Crystal & Space group & Functional & Remark & Result \\
\hline
AlGe2TaO6 & R3 & DFT-r2SCAN & - & net moment 0.00 μB/formula unit \\
beta-zinc pyrophosphate & - & DFT-r2SCAN & - & magnetic moment per formula unit 0.00 μB \\
Pd$_2$MnPt$_3$Ni$_2$ & Cmmm, orthorhombic & DFT-PBEsol & another spin order may be lower & net magnetic moment per f.u. 5.20 μ_B \\
NiPt & I4/mmm & DFT-r2SCAN & - & net magnetic moment 1.19 μB per formula unit \\
CrReF$_7$ & P2$_1$, monoclinic & r2SCAN+U+rVV10 & the magnetic order is undecided & magnetic moment 3.00 μB/formula unit \\
double perovskite La$_2$CoPtO$_6$ & - & PBEsol+SOC & other calculations of this phase find no net moment & total magnetic moment per formula unit 2.97 μB \\
Zr4SiCN4 & R3m & DFT-r2SCAN & - & magnetic moment 0.00 μB per formula unit \\
ScPS4 & P-1 & r2SCAN+rVV10 & - & total magnetic moment 0.00 μB per formula unit \\
AuBe5-type ZrNi$_5$ & F$\bar{4}$3m, cubic & DFT-PBEsol & - & magnetic moment 0.46 μB/formula unit \\
cobalt monosilicide & R$\bar{3}$m, rhombohedral & WC & - & net magnetic moment per f.u. 0.49 μ_B \\
GaSnTaO$_6$ & P4$_2$nm, tetragonal & DFT-r2SCAN & - & net moment 0.00 μB/formula unit \\
LuIrBeSi2 & I-4m2 & DFT-PBE & - & total spin moment per formula unit 0.00 μB \\
MoVN$_2$ & P4/mmm, tetragonal & AM05 & doubtful & total spin moment 0.00 μB per formula unit \\
MgCo & Fd$\bar{3}$m, cubic & DFT-r2SCAN & - & total spin moment 1.6 μB per formula unit \\
GdSc$_{15}$O$_{24}$ & P1, triclinic & DFT-r2SCAN & the magnetic order is undecided & total magnetic moment 7.00 μB/formula unit \\
KTiO(OH)$_3$ & P2$_1$3, cubic & DFT-HSE06 & - & total spin moment 0.00 μB/formula unit \\